First-principles data

Formula  Symmetry  Functional  Net moment [μB/atom]
germanium dibromide (GeBr<sub>2</sub>)  Fdd2  r²SCAN+rVV10  0.00
rock-salt PbTe  Fm-3m  r2SCAN  0.00
AsCrO<sub>6</sub>Pb  P312  r²SCAN+U  0.00
Al<sub>8</sub>Mn<sub>4</sub>U  I4/mmm  r2SCAN  0.62